First-principles data

Calculations on La$_5$CuBi$_3$ [P6$_3$/mcm] with r2SCAN+rVV10 yield a partial DOS of La 5d states at E$_F$ per eV and La atom of 1.14, a partial DOS of La 4f states at E$_F$ per eV and La atom of 0.098, a partial DOS of Cu 3d states at E$_F$ per eV and Cu atom of 0.065, a partial DOS of Bi 6s states at E$_F$ per eV and Bi atom of 0.010 and a partial DOS of Bi 6p states at E$_F$ per eV and Bi atom of 0.093.
Calculations on Y$_2$(SO$_4$)$_3$ (yttrium sulphate) [R-3c] with r2SCAN+SOC yield an energy separation of the spin-split valence bands of 0.00 meV, a valence-band spin-splitting coefficient α of 0.00 eV Å, a magnitude of the conduction-band spin splitting of 0.00 meV and a spin-splitting coefficient α for conduction electrons of 0.00 eV Å.
With r2SCAN+rVV10, we obtain for the (101) face of CsI$_5$ [Cmcm] a γ$_{surf}$ of 0.14 J m⁻².
Calculations on Sr$_7$V$_8$O$_{24}$ [Pm-3m] (double counting: following, bands: pbesol, kelvin: 600) with PBEsol+DMFT at 600 K yield a magnetic-ion contribution to the states at the poorer edge of the DMFT gap (0 if there is no gap or a wide band sets it) of 0.00 % and a DMFT quasiparticle weight Z of 0.69.
With r2SCAN+U, we obtain for tetragonal La2CoO4 [I4/mmm] a mean atoms-in-molecules (AIM) basin volume for La of 18.2 Å3, a mean atoms-in-molecules (AIM) basin volume for Co of 8.2 Å3 and a mean atoms-in-molecules (AIM) basin volume for O of 12.8 Å3.
Calculations on SrIr$_2$P$_2$ [P3$_2$21] (temperature: 600 K) with r²SCAN yield a κ$_L$ of 3.2 W/m·K, a phonon thermal conductivity of the isotopically pure crystal of 3.3 W/m·K, a lattice thermal conductivity at a crystallite size of 100 nm of 2.3 W/m·K, a phonon thermal diffusivity of 1.5 mm²/s, an isochoric heat capacity per unit volume of 2.16 MJ/(m³ K) and a mode-heat-capacity-weighted average anharmonic linewidth as a percentage of frequency of 1.7.
Calculations on U$_4$Re$_7$Si$_6$ [Im-3m] with r²SCAN yield an E$_{form}$ of -0.48 eV per atom.
With r2SCAN+U, we obtain for SrCa$_2$CuF$_8$ [P-1] an opposite-spin valence band edge below the VBM of 0.04 eV and a width of the fully spin-polarized energy window above the CBM of 2.94 eV.
Calculations on VRu$_2$Zn [Cmcm] with r²SCAN yield a ħω_p of 3.59 eV, a r.m.s. Fermi speed of 2.99 ×10⁵ m/s, a product of electrical resistivity ρ and carrier mean free path λ of 12.7 ×10⁻¹⁶ Ω m², a min. plasma freq. of 3.22 eV, a maximum Drude plasma frequency of 3.95 eV and a resistivity × MFP along the best axis of 10.3 ×10⁻¹⁶ Ω m².
Calculations on In$_\text{Sn}$ in orthorhombic tin(II) selenide [Pnma] with r2SCAN+rVV10 with HSE06 band edges yield a donor level (+1/0) above E$_v$ of 0.26 eV, a donor level (+1/0) below E$_c$ of 0.78 eV, an acceptor level (0/-1) above E$_v$ of 0.32 eV and an acceptor level (0/-1) below E$_c$ of 0.72 eV.
With r2SCAN+SOC, we obtain for PbPaNS$_2$ [P4/nmm] a r2SCAN gap with SOC of 0.70 eV.
With r²SCAN, we obtain for Mg$_3$Zr$_2$ [R-3m] a σ$_{abs}$/V for a small spherical nanoparticle in water at λ = 400–700 nm of 14 μm²/μm³ and a σ$_{abs}$/V for a small spherical nanoparticle in water at λ = 700–1350 nm of 2.8 μm²/μm³.
With r2SCAN+U shifted to the HSE06 gap, we obtain for mullite-type PrMn$_2$O$_5$ an index of refraction for a-polarized light (589 nm) of 2.23, a refractive index along the b axis at 589 nm of 2.40 and a refractive index at 589 nm for light polarized along c of 2.41.
Calculations on Cu$_6$InAl$_6$ [Immm] with r²SCAN yield a partial DOS of Cu 3d states at E$_F$ per eV and Cu atom of 0.10, a partial DOS of In 5s states at E$_F$ per eV and In atom of 0.33, a partial DOS of In 5p states at E$_F$ per eV and In atom of 0.12 and a partial DOS of Al 3p states at E$_F$ per eV and Al atom of 0.34.
Calculations on LuCuS2 [P3m1] with r2SCANh yield a magnetic moment of 0.00 μ_B/atom.
Calculations on Zr$_2$Nb$_3$CrN$_6$ [P3m1] (opposite spins on successive (10-10) layers) with GGA-PBEsol yield a magnetic moment of 0.00 μ_B/atom.
Calculations on Ca$_2$Ag$_4$InGa$_3$ [P-4m2] with r²SCAN yield an intensity reflection coefficient at 450 nm of 59 %, an intensity reflection coefficient at 550 nm of 76 %, an intensity reflection coefficient at 633 nm of 77 % and an intensity reflection coefficient at 650 nm of 76 %.
Calculations on Zn$_3$Ga$_3$Al$_2$ [P-1] with r²SCAN yield an imaginary part of the interband dielectric function at 0.5 eV of 173, an imaginary part of the interband dielectric function at 0.75 eV of 101, an imaginary part of the interband dielectric function at 1 eV of 71, an imaginary part of the interband dielectric function at 1.25 eV of 53, an imaginary part of the interband dielectric function at 1.5 eV of 44 and an imaginary part of the interband dielectric function at 2 eV of 32.
Calculations on amorphous CaSiO3 on 4H-SiC with dielectric-dependent PBE0 (remark: a learned potential made the glass) yield a calculated E$_g$,ins of 7.344 eV.
Calculations on Cr$_6$GaGe [Pm-3] with r²SCAN (remark: metallic, and in good metals electrons carry most of the heat) yield a Pugh's ductility index (B/G) of 0.87, a longitudinal acoustic velocity of 5.43 km/s, a shear wave velocity of 3.66 km/s, a Debye-averaged speed of sound of 4.00 km/s, a Debye temperature (Θ$_D$) of 505 K and a glass limit of κ$_{lat}$ of 1.3 W/m·K.
Calculations on Ba$_2$MgCdZn$_2$Se$_6$ [C2/m] ((010) biaxial strain, ε = -1.6%) with GGA-PBEsol yield a lowest zone-center optical phonon frequency (negative if imaginary) of 39.67 cm⁻¹, a mean clamped-ion dielectric constant of 7.247 and a long-wavelength index of refraction (isotropic average) of 2.692.
With r2SCAN+SOC, we obtain for Co$_2$FeGa [Fm-3m] a μ$_{orb}$ of Co (spins ∥ a) of 0.035 μB and a μ$_{orb}$ of Fe (spins ∥ a) of 0.039 μB.
Calculations on Gd$_3$Ni$_{13}$B$_2$ [P6/mmm] with r²SCAN yield a bulk modulus B$_0$ of 167 GPa.
Calculations on MgH$_2$CdO$_2$Cl$_2$ [P3m1] with GGA-PBEsol yield a lowest zone-center optical phonon frequency (negative if imaginary) of 31.32 cm⁻¹.